Calculated properties

When Li2AgAu in Fm-3m is calculated with PBEsol, the unit cell volume (Z = 4) is 237.1 Å³.
When Li2MnCrSe4 in P2/m is calculated with r²SCAN, the unit cell volume is 150.2 Å³, the number of atoms in the cell is 8 and the volume per atom is 18.78 Å³.
We ran r2SCAN+rVV10 on CaPb2O2Cl2 in C2/m and found that its unit cell volume (Z = 2) is 311.5 Å³.
We ran r²SCAN on zircon-type DyAsO4 and found that its unit cell volume is 313.9 Å³, its number of formula units Z is 4 and its volume per atom is 13.08 Å³.
When SnPbGe5Se5Te2 in Imm2 is calculated with PET-MAD-S 1.6 (machine-learned potential), the unit cell volume (Z = 2) is 743.9 Å³.
We ran r2SCAN+rVV10 on Pa2O3Cl4 in C2/m and found that its unit cell volume is 827.3 Å³, its number of atoms in the cell is 36 and its volume per atom is 22.98 Å³.
We ran r²SCAN on PbHgZnSe3 in P3m1 and found that its unit cell volume (Z = 1) is 180.2 Å³.
We ran PBEsol on Ti6Sn2As in P-62m and found that its unit cell volume is 157.2 Å³, its number of atoms in the cell is 9 and its volume per atom is 17.46 Å³.
We ran r²SCAN on Mn6N in C2/m and found that its unit cell volume (Z = 2) is 184.4 Å³.
When HgP2 in Pna21 is calculated with PET-OMAD-S (machine-learned potential), the unit cell volume is 271.0 Å³ and the number of atoms in the cell is 12.
When Pb4S3Te in Fmmm is calculated with PET-OMat-S (machine-learned potential), the unit cell volume (64 atoms) is 1864 Å³.
When Ba3LaY2Te6 in C2/m is calculated with r2SCAN+rVV10, the unit cell volume is 857.3 Å³ and the number of formula units Z is 2.
We ran MACE-MPA-0 (machine-learned potential) on Li2TaNbSe6 in R3 and found that its unit cell volume (hexagonal axes) is 1359 Å³ and its number of atoms in the cell is 60.
When TiSnO4 in Cmmm is calculated with r²SCAN, the unit cell volume is 135.2 Å³ and the number of atoms in the cell is 12.
When RaAl2Sb2O7 in R32 is calculated with r²SCAN, the unit cell volume (hexagonal axes, Z = 3) is 639.4 Å³.
We ran r2SCAN+U on V2O2ClF in I4/m and found that its unit cell volume (Z = 8) is 680.2 Å³.